Computed values

a symmetry test for piezoelectricity predicts that K2NaSbSeS3 (Pnma) has a largest squared coupling factor of the longitudinal thickness mode of 0.0 %, a maximum longitudinal piezoelectric strain coefficient of 0.0 pC/N, an absolute value of the piezoelectric charge constant d33 along the c axis of 0.0 pC/N, a highest longitudinal piezoelectric stress constant of 0.00 C/m², a maximum effective transverse piezoelectric coefficient e31,f of 0.00 C/m² and a piezoelectric voltage coefficient g33 along the direction of its maximum of 0.0 mV m/N.